1. Ag2Pd5U (space group I4/mmm): DFT-r2SCAN bulk elastic modulus 144 GPa
2. CrO6PbPu (space group P-31c): r2SCAN+U ΔEf -2.08 eV atom⁻¹
3. AuInO2 (space group R-3m): DFT-HSE06 calculated minimum direct band gap 2.47 eV, calculated Eg (with SOC) 0.95 eV, calculated lowest direct energy gap with spin–orbit effects 2.27 eV
4. In(001) [I4/mmm] on top of AlN(11-20) [P63mc]: r2SCAN+rVV10 with HSE06 band edges (remark: this method failed a lab check: a barrier's change between two metals on one substrate) Schottky barrier to the conduction band 2.43 eV, Schottky barrier to the valence band 3.22 eV
5. IrMoNb2 (space group Fm-3m): DFT-PBEsol cell volume per atom 16.0 A^3/atom
6. MgO3Zr (space group R3c): DFT-r2SCAN heat capacity per unit mass at constant volume and 298 K 0.579 kJ/(kg K)
7. ferroelectric orthorhombic HfO2, Pd in an interstitial position (Pd_i): r2SCAN with HSE06 band edges (remark: further charges may be stable) E(2-/0) - E_VBM 4.74 eV, E_CBM - E(2-/0) 1.34 eV, E(3-/2-) - E_VBM 5.22 eV, E_CBM - E(3-/2-) 0.86 eV, E(4-/3-) - E_VBM 5.75 eV, E_CBM - E(4-/3-) 0.33 eV
8. TeO2 (space group Ima2): DFT-r2SCAN E above hull 35 meV atom⁻¹, cohesive energy 3.67 eV atom⁻¹, ρ_calc 5.22 g/cm³, formation energy with SOC -1.003 eV atom⁻¹; vs observed: TeO2 (P41212): cohesive energy 3.57 eV per atom (heats of formation), formation enthalpy -322.6 kJ/mol, or -1.115 eV/atom (298 K); TeO2 (paratellurite, P41212): density 6 g/cm³ (293 K)
9. Al9CrO12(BO3)2 (space group P1): r2SCAN+U Cr atomic magnetic moment μ(Cr) 2.40 μB
10. Cl4Na3Tl (space group Pmmm): r2SCAN+rVV10 electron effective mass along the a axis 0.51 m_e, c-axis electron effective mass 0.58 m_e, electron effective mass me* along the b direction 0.95 m_e
11. Sn5Te6 (space group R-3m): PBEsol with spin–orbit coupling ρa(300 K) 75 μΩ·cm, c-axis resistivity at 300 K 79 μΩ·cm
12. Al2BGaN4 (space group I-42m), (001) in-plane biaxial strain of -3%: DFT-PBEsol strain energy 20.49 meV atom⁻¹, average in-plane normal stress (+ tensile, − compressive) -12.11 GPa
13. Ag7ClF2S2 (space group Imm2): r2SCAN shifted to the HSE06 gap calculated E_onset − Eg 0.71 eV, optical absorption edge at 10 μm⁻¹ (direct transitions only) 2.85 eV, direct absorption coefficient at 589 nm 3.6 per μm, ideal solar cell efficiency η (thickness L = 0.5 μm, direct absorption) 12.5 %
14. V0.75Rh0.25O2 (space group Pmma), random substitutional alloy: r2SCAN+U (remark: The cell didn't keep the structure that is given, since the atoms of one kind of site moved 0.17 Å together, so its values are those of a distorted form) mean absolute spin magnetic moment within Rh atomic spheres 0.25 μB, mean absolute spin magnetic moment within V atomic spheres 0.71 μB
15. BaAu5 (space group P6/mmm): DFT-r2SCAN intrinsic resistivity at 300 K 28.0 μΩ·cm
16. BaMnO2 (space group Pnma): r2SCAN+U ΔEf -2.45 eV atom⁻¹
17. CuMnNiTe3 (space group P21/m): r2SCAN+rVV10 number of electrons in occupied 5s states per Te atom 1.9, Te 5s-band center vs. EF (occupied states) -11.49 eV, number of electrons in occupied 5p states per Te atom 4.4, Te 5p-band center vs. EF (occupied states) -3.15 eV
18. AlAu4 (space group I4/m): DFT-r2SCAN reflectance at 450 nm 57 %, reflectance at 550 nm 70 %, reflectance at 633 nm 76 %, reflectance at 650 nm 77 %
19. AuMgRbSe2 (space group Cmme): r2SCAN+rVV10 electron DOS effective mass 0.69 m_e, NC (300 K) 1.4e+19 per cm³, energy separation to the next conduction band 0.17 eV, hole effective mass 0.71 m_e, hole DOS effective mass 1.8 m_e, effective DOS Nv (T = 300 K) 6.3e+19 per cm³
20. B2Ba4N4O (space group Cmce), missing B atom (V_B): r2SCAN with HSE06 band edges 0–0 transition energy for electron capture starting from charge state +2 2.57 eV, E_rel (e⁻ capture at q = +2) 0.92 eV, average vibrational quantum for electron capture by a centre of charge +2 128 meV, classical barrier for nonradiative electron capture in the +2 charge state 0.74 eV, Eem (radiative e⁻ capture, initial charge +2) 1.65 eV
21. SrMo3O6(PO4)2 (space group P21/m), at 600 K: r2SCAN+U κL ∥ a (within one 100 nm grain) 0.80 W/(m·K), intragrain lattice thermal conductivity along c for a grain size of 100 nm 1.2 W/(m·K)
22. Si2Zr (space group Cmcm): DFT-HSE06 calculated electronic band gap 0.00 eV; vs observed: band gap 0 eV (metallic, no gap)
23. MgO4S (space group Pnma), absolute temperature 600 K: DFT-r2SCAN median phonon mean free path for heat conduction 13 nm, thermal-conductivity-weighted median phonon group velocity 3.2 km s⁻¹, median heat-carrier lifetime 4.4 ps
24. BaGa4Pt6 (space group P-6m2): DFT-r2SCAN (remark: metallic, and in good metals electrons carry most of the heat) bulk/shear modulus ratio 3.47, longitudinal acoustic velocity 3.94 km s⁻¹, shear sound velocity 1.80 km s⁻¹, mean sound velocity vm 2.03 km s⁻¹, ΘD 234 K, glass limit of κ_lat 0.63 W/(m·K)